Calculated properties

Mo3Ir (Pm-3n, No. 223), uniaxial strain ∥ [111]: +2%; PBEsol; minimum optical phonon frequency ω_min at the Γ point (imaginary modes negative): 85.31 1/cm
Ca2GeAl (Cmcm); PBEsol; minimum optical phonon frequency ω_min at the Γ point (imaginary modes negative): 107.7 1/cm; electron-phonon coupling constant λ: 0.537; mean free path of electrons at 300 K: 4.604 nm
BaZrO3 (I4/mcm, No. 140), -3% (001) biaxial strain; r2SCAN; minimum optical phonon frequency ω_min at the Γ point (imaginary modes negative): 112.6 1/cm; mean electronic dielectric constant ε_∞: 4.515; n_avg (long-wavelength limit, mean over directions): 2.125; n_e − n_o: 0.002 [measured: unstrained BaZrO3 (Pm-3m): electronic permittivity = 4]
In3AlS6 (Cm, No. 8), pressure: 6 GPa; r2SCAN+D3(BJ); minimum optical phonon frequency ω_min at the Γ point (imaginary modes negative): 21.93 1/cm
Cu2CdCl4 (P-42m); GFN1-xTB (tight binding); minimum optical phonon frequency ω_min at the Γ point (imaginary modes negative): 47.77 1/cm
Ta2NbWRu2 (Cmmm, No. 65); PET-OMAD-S (machine-learned potential); minimum optical phonon frequency ω_min at the Γ point (imaginary modes negative): 105.8 1/cm
MgCd2Zn3S6 (P3m1, No. 156); r2SCAN; minimum optical phonon frequency ω_min at the Γ point (imaginary modes negative): 31.23 1/cm; orientation-averaged phonon thermal conductivity at 300 K: 8.684 W m-1 K-1; lattice thermal conductivity κ_⊥ (normal to c) at 300 K: 10.06 W m-1 K-1; mean κ_lat of the monoisotopic crystal at T = 300 K: 9.025 W m-1 K-1
Mg2GaSi (Amm2, No. 38), uniaxial strain ∥ [100]: -1.5%; SevenNet-l3i5 (machine-learned potential); minimum optical phonon frequency ω_min at the Γ point (imaginary modes negative): 90.25 1/cm